Formula & Space group & System & Functional & Maximum power factor per unit relaxation time (PF/τ) at 300 K [×10¹⁰ W/(m K² s)] & Maximum power factor per unit relaxation time (PF/τ) at 600 K [×10¹⁰ W/(m K² s)] & Maximum power factor per unit relaxation time (PF/τ) at 900 K [×10¹⁰ W/(m K² s)] \\
\hline
Ba2Ti7O16 & R-3 & holes & r2SCAN+SOC & 22 & 27 & 28 \\